DFT-r2SCAN predicts that hexagonal Ta3S4 in No. 176 has a phonon contribution to the entropy (T = 50 K) of 16.8 J/(mol K), a phonon contribution to the entropy (T = 100 K) of 55.3 J/(mol K), a phonon contribution to the entropy (T = 200 K) of 131.6 J/(mol K), a phonon contribution to the entropy (T = 298 K) of 189.7 J/(mol K), a phonon contribution to the entropy (T = 600 K) of 303.8 J/(mol K) and a phonon contribution to the entropy (T = 1000 K) of 391.3 J/(mol K).
DFT-r2SCAN gives tetragonal TaRu3 in No. 139 a phonon contribution to the entropy (T = 50 K) of 11.2 J/(mol K), a phonon contribution to the entropy (T = 100 K) of 45.2 J/(mol K), a phonon contribution to the entropy (T = 200 K) of 100.8 J/(mol K), a phonon contribution to the entropy (T = 298 K) of 138.0 J/(mol K), a phonon contribution to the entropy (T = 600 K) of 206.0 J/(mol K) and a phonon contribution to the entropy (T = 1000 K) of 256.8 J/(mol K).
DFT-r2SCAN predicts that alpha-BiB3O6 in No. 5 has a phonon contribution to the entropy (T = 50 K) of 15 J/(mol K), a phonon contribution to the entropy (T = 100 K) of 44 J/(mol K), a phonon contribution to the entropy (T = 200 K) of 100 J/(mol K), a phonon contribution to the entropy (T = 298 K) of 149 J/(mol K), a phonon contribution to the entropy (T = 600 K) of 269 J/(mol K) and a phonon contribution to the entropy (T = 1000 K) of 380 J/(mol K).
DFT-r2SCAN predicts that hexagonal Nb4AlC3 in No. 194 has a phonon contribution to the entropy (T = 50 K) of 4.8 J/(mol K), a phonon contribution to the entropy (T = 100 K) of 30.4 J/(mol K), a phonon contribution to the entropy (T = 200 K) of 94.4 J/(mol K), a phonon contribution to the entropy (T = 298 K) of 149.6 J/(mol K), a phonon contribution to the entropy (T = 600 K) of 269.6 J/(mol K) and a phonon contribution to the entropy (T = 1000 K) of 366.4 J/(mol K).
DFT-r2SCAN gives LaFeAsO in P4/nmm a phonon contribution to the entropy (T = 50 K) of 11.2 J/(mol K), a phonon contribution to the entropy (T = 100 K) of 37.6 J/(mol K), a phonon contribution to the entropy (T = 200 K) of 84.8 J/(mol K), a phonon contribution to the entropy (T = 298 K) of 119.2 J/(mol K), a phonon contribution to the entropy (T = 600 K) of 184.8 J/(mol K) and a phonon contribution to the entropy (T = 1000 K) of 235.2 J/(mol K).
r2SCAN+U predicts that triclinic CaZnFe(AsO4)2(O2) in No. 2 has a phonon contribution to the entropy (T = 50 K) of 21 J/(mol K), a phonon contribution to the entropy (T = 100 K) of 78 J/(mol K), a phonon contribution to the entropy (T = 200 K) of 200 J/(mol K), a phonon contribution to the entropy (T = 298 K) of 300 J/(mol K), a phonon contribution to the entropy (T = 600 K) of 519 J/(mol K) and a phonon contribution to the entropy (T = 1000 K) of 699 J/(mol K).
DFT-r2SCAN predicts that monoclinic KH2PO2 in No. 15 has a phonon contribution to the entropy (T = 50 K) of 16.8 J/(mol K), a phonon contribution to the entropy (T = 100 K) of 48.6 J/(mol K), a phonon contribution to the entropy (T = 200 K) of 94.8 J/(mol K), a phonon contribution to the entropy (T = 298 K) of 127.2 J/(mol K), a phonon contribution to the entropy (T = 600 K) of 197.4 J/(mol K) and a phonon contribution to the entropy (T = 1000 K) of 260.4 J/(mol K).
r2SCAN+U gives monoclinic Cu2Mn3O8 in No. 12 a phonon contribution to the entropy (T = 50 K) of 8 J/(mol K), a phonon contribution to the entropy (T = 100 K) of 36 J/(mol K), a phonon contribution to the entropy (T = 200 K) of 120 J/(mol K), a phonon contribution to the entropy (T = 298 K) of 202 J/(mol K), a phonon contribution to the entropy (T = 600 K) of 390 J/(mol K) and a phonon contribution to the entropy (T = 1000 K) of 547 J/(mol K).